With vdW-DF-cx, we obtain for Ca2RuIrO6 (space group C2/m) (remark: doubtful) a unit-cell volume of 223.3 Å³ and a number of formula units Z of 2.

With r2SCAN, we obtain for In2VO4(AsO4) (space group Pmma) a volume of the conventional unit cell (24 atoms) of 319.4 Å³.

With r2SCAN, we obtain for CaHfCu2 (space group P4/mmm) a conventional cell volume of 76.76 Å³, a number of formula units Z of 1 and a volume per atom of 19.19 Å³.

With LDA, we obtain for Sn6SSe3Te2 (space group C2/m) a cell volume V of 643.8 Å³, a number of atoms in the cell of 24 and a volume per atom of 26.83 Å³.

Calculations on monoclinic lithium sulfate with r2SCAN yield a cell volume of 326.2 Å³ and a number of atoms in the cell of 28.

Calculations on Zn3SeTe2 (space group P-3m1) with PET-MAD-S 1.6 (machine-learned potential) yield a cell volume V (Z = 1) of 131.1 Å³ and a volume per atom of 21.85 Å³.

Calculations on Zn2Ga2O5 (space group Imm2) with r2SCAN yield a volume of the conventional unit cell (Z = 2) of 232.0 Å³.

Calculations on CB4Cl6O (space group R3m) with SevenNet-l3i5+D3(BJ) (machine-learned potential) yield a volume of the conventional unit cell (hexagonal axes, 36 atoms) of 810.9 Å³.

With r²SCAN+U, we obtain for sodium iron trifluoride (NaFeF3) (space group Cc) a conventional cell volume (Z = 4) of 250.0 Å³.

Calculations on Rb3Ti3O(PO4)3(P2O7) (space group Pca21) with HSE06+D3 yield a unit cell volume of 1676 Å³ and a number of atoms in the cell of 124.

With PET-MAD-S 1.6 (machine-learned potential), we obtain for ScCu4Sn (space group F-43m) a volume of the unit cell of 348.9 Å³ and a number of formula units Z of 4.

With r2SCAN, we obtain for copper monotelluride (CuTe) (space group F-43m) a conventional cell volume (Z = 4) of 199.2 Å³.